DFT results

Ni₂CaSiP (space group P4/nmm, no. 129); r2SCAN meta-GGA; CIE 1976 lightness 76; a* value -1; b* 13; C* value in CIELAB color space 13
ZnCdMg₂O₄ (space group R3m, no. 160); GGA-PBEsol; harmonic mean of the directional hole effective masses 1.122 mₑ; isotropic shear modulus μ (Hill approximation) 77.42 GPa; modulus of elasticity (Hill average) 199.9 GPa; elastic stiffness c11 266.6 GPa; elastic stiffness c12 104.5 GPa
SrPtSi3 (space group I4mm); r2SCAN meta-GGA; unscreened plasma energy of the conduction electrons 4.78 eV; minimum Drude plasma frequency over polarization directions 4.09 eV; lowest volume plasmon energy E_p 16.12 eV; −ε_1/ε_2 at 633 nm 0.23; fraction of incident sunlight absorbed by an opaque specimen 42 %; visible light transmission (VLT) through a 10 nm film 37 %
SiSe₂(001) surface (space group P2₁/c, no. 14); r2SCAN meta-GGA; valence band maximum below the vacuum level 6.08 eV
amorphous In₂O₃, point defect Nᵢ, site average; HSE06 hybrid DFT (remark: this method failed its lab check; a learned potential made the glass; often metastable); E(−3/−2) - E_VBM 2.33 eV; E_CBM - E(−3/−2) -0.22 eV; E(−1/+1) - E_VBM 2.54 eV; E_CBM - E(−1/+1) -0.43 eV; E(−2/0) - E_VBM 2.76 eV; E_CBM - E(−2/0) -0.65 eV
Zn₈Cu₄Mg (space group I4/mmm, no. 139); r2SCAN meta-GGA; volume per atom 13.8 A^3/atom
Zn₂PdTa(110) surface (space group P4/mmm, no. 123), 8.1 Å slab; r2SCAN+SOC; E_surf 1.85 J m-2
Rh₄VMg₃ (space group P4/mmm, no. 123); HISS; electronic density of states near the Fermi level (within about 0.2 eV) 0.227 states/eV per atom
PdCoO₂/β-Ga₂O₃(010) contact; r2SCAN with HSE06 band edges (remark: this method failed its lab check); n-SBH 1.25 eV; p-SBH 2.94 eV; vs experimental value: PdCoO2 on Ga2O3 (β): Schottky barrier for electrons = 1.8 eV (single crystal, (-201) face, approximate, polar interface)
Ba₃In₂As₄O₁₆ (space group P2₁/c, no. 14); r2SCAN meta-GGA; mean Ba Bader volume 24.9 Å³; mean In Bader volume 11.7 Å³; mean As Bader volume 7.7 Å³; mean O Bader volume 15.4 Å³
AgLaBaTe₂S (space group Cmcm, no. 63); r2SCAN+rVV10; shear elastic modulus 26.3 GPa; modulus of elasticity 66.0 GPa; Poisson's ratio 0.25; volumetric mass density 6.03 g cm⁻³; inverse volume compressibility 44.6 GPa; Ranganathan–Ostoja-Starzewski anisotropy index 0.18
In₀.₂₅Al₀.₁₂₅Ga₀.₆₂₅N/aluminum nitride heterostructure on Al₀.₁₈₇₅Ga₀.₈₁₂₅N(0001); HSE06 + SOC; CBM of AlN relative to In₀.₂₅Al₀.₁₂₅Ga₀.₆₂₅N 1.94 eV; theoretical bandgap of In₀.₂₅Al₀.₁₂₅Ga₀.₆₂₅N 2.44 eV; theoretical bandgap of AlN 5.18 eV
CuPd₂Ni₈ (space group P1̄, no. 2); r2SCAN meta-GGA; magnetic moment 0.59 μB/atom
amorphous Si–Al–O–N (33.6 at.% Si, 5.9 at.% Al, 29 at.% O and 31.4 at.% N); r2SCAN+rVV10 (remark: a learned potential made the glass; this method failed its lab check; its conductivities tend to be low); κ_AF at 300 K 1.25 W/(m·K); thermal diffusivity D at T = 300 K 0.611 mm²/s
MnF₄ (space group Cmce, no. 64); r2SCAN+U+rVV10; electron effective mass parallel to the layers 1.7 mₑ; electron effective mass m_n* (density of states) 4.4 mₑ; conduction band effective density of states N_c at 300 K 2.3e+20 cm^-3; gap to the next-higher conduction band in the same spin channel 1.40 eV; hole effective mass m_p* 4.5 mₑ; effective hole mass in the layer plane 3.1 mₑ
YLaTe₃ (space group Cmcm, no. 63); r2SCAN and r2SCAN+rVV10; ε_s 18.9
SnLu₂S₄ (space group Fd3̄m, no. 227); r2SCAN+rVV10; enthalpy of formation -1.73 eV/atom
monoclinic BaCO3 (space group P21/m); HSE06 hybrid DFT; theoretical min. direct gap 6.439 eV
Sc₆NS₅ (space group C2/m, no. 12); r2SCAN meta-GGA; interband contribution to ε_2 at 0.5 eV 40; interband contribution to ε_2 at 0.75 eV 32; interband contribution to ε_2 at 1 eV 26; interband contribution to ε_2 at 1.25 eV 14; interband contribution to ε_2 at 1.5 eV 7.5; interband contribution to ε_2 at 2 eV 4.5
Pd4AgAu4 (space group I4/mmm); r2SCAN meta-GGA; reflectance at a wavelength of 450 nm 52 %; reflectance at a wavelength of 550 nm 58 %; reflectance at a wavelength of 633 nm 62 %; reflectance at a wavelength of 650 nm 62 %
CoSi(BO3)2 (space group R-3); r2SCAN+U; 15 component of the elastic stiffness tensor in Voigt notation 2.8 GPa
Ni₃₁CoMo₁₆ (space group Fmm2, no. 42); r2SCAN meta-GGA; shear elastic modulus 105 GPa; modulus of elasticity 276 GPa
Cu₈AuAgCa₄As₆ (space group I4̄2m, no. 121); HSE06 hybrid DFT (remark: doubtful: it includes the strain energy of another functional's geometry); enthalpy of formation -0.54 eV/atom
RbIO₂F₂ (space group Pca2₁, no. 29); r2SCAN meta-GGA; one-dimensional rms displacement of Rb atoms at 0 K 0.056 Å; one-dimensional rms displacement of I atoms at 0 K 0.042 Å; one-dimensional rms displacement of O atoms at 0 K 0.077 Å; one-dimensional rms displacement of F atoms at 0 K 0.082 Å